First-principles data

Crystal  Space group  Functional  Convex hull distance ΔE$_{hull}$ [meV/atom]  Cohesive energy [eV atom⁻¹]  D$_{calc}$ [g/cm³]  Formation enthalpy with spin-orbit coupling [eV atom⁻¹]
BiAsSe$_{3}$  P2$_{1}$/m, monoclinic  r²SCAN+rVV10  133  2.90  5.61  -0.100